First-principles data

beryllium zinc arsenide (BeZn8As6) (Cmm2), temperature: 300 by PET-MAD, anharmonic (SCPH), at 300 K, on a structure that the potential relaxed and DFT didn't → SCPH atomic volume at room temperature using a machine learning interatomic potential 19.23 Å^3/atom, SCPH vibrational entropy S_vib at room temperature (MLIP) 546 J/(mol K)